L21 AlHfRh2
functional: r2SCAN meta-GGA
μ_0M_s: 0.055 T
spin polarization ratio at the Fermi level: 12 %

cubic MnLi4Br6F in F-43m
functional: r2SCAN+U+rVV10
μ_0M_s: 0.15 T
spin polarization ratio at the Fermi level: 100 %

K2AgMnBr6 in C2/m
functional: r2SCAN+U+rVV10
μ_0M_s: 0.16 T
spin polarization ratio at the Fermi level: 100 %

KTc(PO4)2 in R-3
functional: r2SCAN meta-GGA
μ_0M_s: 0.14 T
spin polarization ratio at the Fermi level: 100 %

tetragonal Pt2RhNi in I4/mmm
functional: r2SCAN meta-GGA
μ_0M_s: 0.52 T
spin polarization ratio at the Fermi level: -15 %

triclinic C14H12CuN6O2S2 in P-1
functional: r2SCAN+rVV10
μ_0M_s: 0.028 T

VCr2Pd9 in P4/mmm
functional: r2SCAN meta-GGA
μ_0M_s: 0.089 T
spin polarization ratio at the Fermi level: 25 %

Ra2AmIrO6 in Fm-3m
functional: r2SCAN meta-GGA
μ_0M_s: 0.30 T
spin polarization ratio at the Fermi level: 100 %